r²SCAN+U gives MgNiSiO4 (Pnma) a rms displacement along one axis at 298 K (Mg) of 0.072 Å, a rms displacement along one axis at 298 K (Ni) of 0.065 Å, a rms displacement along one axis at 298 K (Si) of 0.058 Å and a rms displacement along one axis at 298 K (O) of 0.070 Å.

r²SCAN+U predicts that Ni2O(SO4) (No. 12) has a rms displacement along one axis at 298 K (Ni) of 0.088 Å, a rms displacement along one axis at 298 K (S) of 0.079 Å and a rms displacement along one axis at 298 K (O) of 0.108 Å.

r2SCAN predicts that NiAs-type PtSb has a rms displacement along one axis at 298 K (Pt) of 0.102 Å and a rms displacement along one axis at 298 K (Sb) of 0.089 Å.

r2SCAN gives thulium(III) sulfide (No. 167) a rms displacement along one axis at 298 K (Tm) of 0.087 Å and a rms displacement along one axis at 298 K (S) of 0.095 Å.

r2SCAN predicts that Sn3O4 (P42/mbc) has a rms displacement along one axis at 298 K (Sn) of 0.100 Å and a rms displacement along one axis at 298 K (O) of 0.109 Å.

r2SCAN gives K2Hf2O5 (Pnna) a rms displacement along one axis at 298 K (K) of 0.143 Å, a rms displacement along one axis at 298 K (Hf) of 0.067 Å and a rms displacement along one axis at 298 K (O) of 0.088 Å.

r²SCAN+rVV10 predicts that PbC4NH5S2 (No. 2) has a rms displacement along one axis at 298 K (N) of 0.170 Å, a rms displacement along one axis at 298 K (H) of 0.213 Å, a rms displacement along one axis at 298 K (Pb) of 0.146 Å, a rms displacement along one axis at 298 K (C) of 0.135 Å and a rms displacement along one axis at 298 K (S) of 0.140 Å.

r2SCAN predicts that CaMg2S3 (No. 164) has a rms displacement along one axis at 298 K (Ca) of 0.085 Å, a rms displacement along one axis at 298 K (Mg) of 0.099 Å and a rms displacement along one axis at 298 K (S) of 0.083 Å.